Ta2Sr4O9 (P-3m1, #164) / DFT (PBE) / unit cell volume 235.1 Å³ / number of formula units Z 1 / volume per atom 15.67 Å³
TaTiSi4 (Pmma, #51) / PET-OMat-S (machine-learned potential) / cell volume V 176.6 Å³ / number of formula units Z 2
K3SbS4 (potassium tetrathioantimonate) (I-43m, #217) / DFT (PBE) / unit cell volume (Z = 2) 486.7 Å³
Ni2CoMn (Pmmm, #47) / DFT (PBEsol) / unit cell volume (Z = 1) 42.61 Å³
Ti2WTa3C6 (P-3m1, #164) / MACE-MPA-0 (machine-learned potential) / cell volume (Z = 1) 128.8 Å³
Co3FeSi4 (R3, #146) / PET-OMat-S (machine-learned potential) / unit cell volume (hexagonal axes, 24 atoms) 261.3 Å³
Y2ScAg (P4mm) / r2SCAN+SOC / volume of the unit cell 106.8 Å³ / number of atoms in the cell 4
Cd2MgS3 (P63mc, #186) / DFT-LDA / unit cell volume (Z = 2) 285.4 Å³
Ru2CaSrO6 (I-42m, #121) / SevenNet-l3i5 (machine-learned potential) / cell volume V 243.6 Å³ / number of formula units Z 2 / volume per atom 12.18 Å³
W8Ta (R-3, #148) / r2SCAN meta-GGA / conventional cell volume (hexagonal axes) 434.4 Å³ / number of formula units Z 3 / volume per atom 16.09 Å³
NiHf2AsP (P63/mmc, #194) / r2SCAN meta-GGA / unit cell volume (Z = 2) 162.4 Å³
MnBaSb2 (I4/mmm, #139) / SevenNet-0 (machine-learned potential) / conventional cell volume 497.0 Å³ / number of atoms in the cell 16
GaSiTe2 (P3m1, #156) / r2SCAN+D4 / unit cell volume (4 atoms) 117.0 Å³
Ga2SrTe4 (Cccm, #66) / r2SCAN+rVV10 / cell volume V 918.7 Å³ / number of atoms in the cell 28 / volume per atom 32.81 Å³
SnGe2N4 (R3m, #160) / DFT (PBEsol) / volume of the conventional unit cell (hexagonal axes, Z = 6) 464.9 Å³
wurtzite indium monoantimonide / PET-OMat-S (machine-learned potential) / cell volume 146.1 Å³ / number of formula units Z 2
NiCs2Se2 (P-1, #2) / r2SCAN+rVV10 / unit-cell volume 333.2 Å³ / number of atoms in the cell 10 / volume per atom 33.32 Å³
hexagonal barium titanium trisulfide (P63/mmc, #194) / DFT (PBE) / unit cell volume 233.0 Å³ / number of atoms in the cell 10
ordered Mg0.25Cd0.5Hg0.25S (P1, #1) / MACE-MPA-0 (machine-learned potential) / cell volume V 205.7 Å³ / number of atoms in the cell 8 / volume per atom 25.71 Å³
HfCu2K2Te4 (C222, #21) / r2SCAN+rVV10 / unit-cell volume 534.8 Å³ / number of atoms in the cell 18
ZrPtS2Se2 (Pm) / r2SCAN+D3(BJ) / volume of the conventional unit cell (6 atoms) 131.5 Å³ / volume per atom 21.91 Å³
tetragonal dimanganese antimonide / r2SCANh / unit-cell volume 118.9 Å³ / number of atoms in the cell 6 / volume per atom 19.82 Å³
Hf2CTe (R3m) / MACE-MPA-0 (machine-learned potential) / cell volume V (hexagonal axes, Z = 3) 207.7 Å³
NpK2RbO4 (Pmna, #53) / r2SCAN meta-GGA / unit-cell volume 361.3 Å³ / number of formula units Z 2
Sr2TiGeO6 (P4/mmm) / r2SCAN+rVV10 / volume of the conventional unit cell (Z = 1) 113.8 Å³
CuMoCa2 (Pmma, #51) / r2SCAN meta-GGA / volume of the conventional unit cell (Z = 20) 2188 Å³
BaLiNaGeS4 (I-4, #82) / r2SCAN meta-GGA / unit cell volume 379.2 Å³ / number of atoms in the cell 16
Ni4Ge3Si (P21/m) / r2SCAN meta-GGA / conventional cell volume 207.0 Å³ / number of atoms in the cell 16 / volume per atom 12.94 Å³
TaNbC2 (Pmma) / DFT (PBEsol) / unit cell volume (8 atoms) 87.64 Å³
SrAg2S2 (I4/mmm) / HSE06 hybrid DFT / cell volume V (Z = 2) 215.2 Å³ / volume per atom 21.52 Å³
KNaNiP2 (Fmmm) / r2SCAN meta-GGA / unit-cell volume (Z = 8) 822.8 Å³
Al2Sr (P4/nmm, #129) / DFT (PBEsol) / cell volume V 153.2 Å³ / number of formula units Z 2